Computed values

Hf8B2As2Te5 in R-3m, rhombohedral by r2SCAN+rVV10 => formation energy per atom -0.91 eV per atom
NbMnAl in P-62m by r²SCAN => formation energy per atom -0.22 eV per atom
Tl2PdI4Br2 in P21/c, monoclinic by r2SCAN+rVV10 => formation energy per atom -0.50 eV per atom
BaU2O7 in I41/amd, tetragonal by r2SCAN+rVV10 => formation energy per atom -3.40 eV per atom [lab value: formation enthalpy = -3237.2 kJ/mol (298.15 K, solution calorimetry)]
Cd6Ti6O17(TeO3) in P1, triclinic by r²SCAN => formation energy per atom -2.38 eV per atom
LiTiNiAl in F-43m, cubic by GGA-PBE => formation energy per atom -0.47 eV per atom
Li3NiO3 in P312, trigonal by r²SCAN => formation energy per atom -1.58 eV per atom
PaOs2 in I-42d, tetragonal by r²SCAN => formation energy per atom -0.32 eV per atom
RbCaN in P4/nmm, tetragonal by r2SCAN+rVV10 => formation energy per atom -0.38 eV per atom
CeNiPb in F-43m by GGA-PBEsol => formation energy per atom -0.41 eV per atom
PtCuAl4 in I422, tetragonal by GGA-PBE (remark: doubtful: it includes the strain energy of another functional's geometry) => formation energy per atom -0.45 eV per atom
YMn6Ge6 in P6/mmm, hexagonal by r²SCAN => formation energy per atom -0.28 eV per atom